{"formula": "SrBeZr2N4", "sg": "Cmcm", "xc": "r²SCAN shifted to the HSE06 gap", "theoretical energy difference ΔE (absorption onset minus band gap) [eV]": 0.76, "photon energy hν at the 10 per micron onset of direct absorption [eV]": 2.79, "direct contribution to the absorption coefficient at 589 nm [per μm]": 0.15, "ideal solar cell efficiency for a 0.5 μm thick absorber with direct absorption only [%]": 11.8}
{"formula": "BBe2Cu", "sg": "#62", "xc": "r²SCAN", "bulk elastic modulus [GPa]": 167}
{"formula": "Ba3Fe2O8Zr", "sg": "#164", "xc": "r²SCAN+U", "first-order pressure coefficient of the electronic gap [meV/GPa]": -10.3, "theoretical derivative of the band gap with respect to ln V [eV]": 1.03, "theoretical derivative of the smallest direct gap with respect to ln V [eV]": 0.57, "d ln M/d ln V": 0.06, "bulk modulus [GPa]": 99.9}
{"formula": "AsCuMnS4", "sg": "#74", "xc": "r²SCAN", "Cu a-axis RMS displacement at 298 K [Å]": 0.105, "rms displacement of Cu along the b axis at 298 K [Å]": 0.109, "rms displacement of Cu along c at 298 K [Å]": 0.104, "Mn a-axis RMS displacement at 298 K [Å]": 0.089, "rms displacement of Mn along the b axis at 298 K [Å]": 0.085, "rms displacement of Mn along c at 298 K [Å]": 0.081}